Simulation summary

Ba4Ga4SnSe12 [P-421c] (at 300 K) was studied in r²SCAN+rVV10, where its phonon frequency below which 50% of the heat is carried equals 25 1/cm and its phonon frequency below which 90% of the heat is carried equals 68 1/cm. Ni5(Se2O5)2(HSeO3)2Cl4 [C2/c] was studied in r²SCAN+U, where its electron effective mass along a direction 19° from the reciprocal axis c* equals 3.9 m_0, its electron effective mass along b equals 5.7 m_0 and its electron effective mass along a direction 19° from [100] equals 18 m_0. ZnGaAlTe₄ [#82] was studied in r²SCAN+rVV10 and r²SCAN, where its position of the strongest Raman peak equals 105 1/cm, its percentage of the total Raman spectral area in the strongest line equals 62, its Raman efficiency (strongest line) equals 7600 ×10⁻⁹ per cm per sr, its total Raman efficiency S_tot equals 12000 ×10⁻⁹ per cm per sr and its mean ε∞ equals 8.15. Within r²SCAN+rVV10, NpBr₂Cl₂ [#65] is found to have a net magnetic moment μ of 0.00 Bohr magnetons per atom. Electron transport in NbO₂ (niobium(IV) oxide) [#14] was studied in HSE06 + spin-orbit coupling, where its Seebeck coefficient at 900 K and a carrier concentration of 1e+18 cm⁻³ equals -681 μV K⁻¹, its Seebeck coefficient at 900 K and a carrier concentration of 1e+19 cm⁻³ equals -512 μV K⁻¹, its Seebeck coefficient at 900 K and a carrier concentration of 1e+20 cm⁻³ equals -318 μV K⁻¹ and its Seebeck coefficient at 900 K and a carrier concentration of 1e+21 cm⁻³ equals -149 μV K⁻¹. Within r²SCAN+rVV10, a-LaAlO₃ (remark: a learned potential made the glass) is found to have a mean Z*_Al of 2.67 e, a mean Z*_La of 3.98 e and a mean Z*_O of -2.22 e. Interstitial C in Al4SiC4 [P63mc] was studied in r²SCAN with HSE06 band edges (remark: further charges may be stable), where its no. of unpaired electrons for defect charge +4 equals 0.00, its no. of unpaired electrons for defect charge +1 equals 1 and its no. of unpaired electrons for defect charge -2 equals 0.00. ordered Cs₀.₂₅K₀.₇₅Cl [#65] was studied in HLE16, where its theoretical energy gap equals 7.25 eV.